Calculated properties

[r²SCAN] orthorhombic CuGa₃ (space group Immm, #71): C_abs/V of a small sphere in water (400–700 nm) = 6.3 μm²/μm³, C_abs/V of a small sphere in water (700–1350 nm) = 2.3 μm²/μm³
[r²SCAN] Sr2MgPt3As4 (space group P-4m2): C_abs/V of a small sphere in water (400–700 nm) = 23 μm²/μm³, C_abs/V of a small sphere in water (700–1350 nm) = 7.7 μm²/μm³